r2SCAN+rVV10 with HSE06 band edges run on trigonal Ba2 Ca1 Te3 (P-3m1), hydrogen in an interstitial position, in the growth that favours it most finished: defect formation energy at the valence band maximum (q = +1) = 0.81 eV, defect formation energy at the valence band maximum (q = -1) = 2.94 eV
r2SCAN run on silicon, tellurium on a lattice site neighboring tellurium on a lattice site finished: E_bind (Te_{Si}^+ + Te_{Si}^+ → (Te_{Si}–Te_{Si})^2+, positive = bound) = 0.82 eV, E_bind (Te_{Si}^0 + Te_{Si}^+ → (Te_{Si}–Te_{Si})^+, positive = bound) = 1.01 eV, E_bind (Te_{Si}^0 + Te_{Si}^0 → (Te_{Si}–Te_{Si})^0, positive = bound) = 0.97 eV
r2SCAN+rVV10 run on amorphous B37H32C31 at 2.208 g/cm³ (remark: a learned potential made the glass; the glass is under strong stress) finished: harmonic specific heat at 500 K = 1.78 J/g·K, harmonic specific heat at 600 K = 2.01 J/g·K
r2SCAN run on cubic Pd6 Sc1 Zr1 (Fm-3m) finished: K0 = 175 GPa
HSE06 run on rhombohedral Fe4 Mg1 O8 Zn1 (R3m) finished: largest sphere-integrated Fe moment magnitude = 4.01 μB, largest sphere-integrated O moment magnitude = 0.33 μB
r2SCAN+rVV10 run on Ba3Sb2O (Pbam) finished: modulus of rigidity = 22 GPa, tensile modulus = 54 GPa
r2SCAN+SOC run on C8H10N2O7S (P-1) finished: spin-orbit-induced spin splitting in the valence band = 0.00 meV, spin-splitting parameter α of the valence band = 0.00 eV Å, conduction band spin-splitting energy = 0.00 meV, conduction-band spin-splitting coefficient α = 0.00 eV Å
r2SCAN run on monoclinic Cd2 Cu1 Ga1 S4 (Cm) finished: Ga quadrupolar coupling constant CQ (absolute value) = 19.6 MHz, highest nuclear quadrupole resonance frequency of gallium = 10.1 MHz
PET-OMat-S (machine-learned potential) run on orthorhombic Au1 Li1 Nb1 (Cmme), at 9 GPa finished: lowest optical phonon frequency at Γ (imaginary shown as negative) = 38.92 cm⁻¹
PBEsol run on monoclinic Cu1 Sc2 Se1 (P21/m), sulfur replacing selenium, 1 in 8 (remark: doubtful: it relaxed to a cell whose proportions differ from the given one's by over 8%) finished: ΔE_sub = -0.68 eV
r2SCAN run on Ge9Si (Cmcm) finished: ρ_calc = 4.93 g/cm^3, decomposition energy ΔEd (compound minus competing phases) = 36 meV atom⁻¹, energy of cohesion = 3.92 eV per atom
r2SCAN run on tetragonal Cd2 Ni1 Rh1 (P4/mmm) finished: lowest optical phonon frequency at Γ (imaginary shown as negative) = 53.06 cm⁻¹